Simulation summary

Q: What does HSE06 hybrid DFT give for Ti2Rb5F12 (No. 1)?
A: The magnitude of the largest Ti magnetic moment within atomic spheres is 0.71 μ_B.

Task: estimate the HSE06 hybrid DFT result for Ni2Ra2FrF9 (No. 160).
Answer: magnitude of the largest Ni magnetic moment within atomic spheres 1.75 μ_B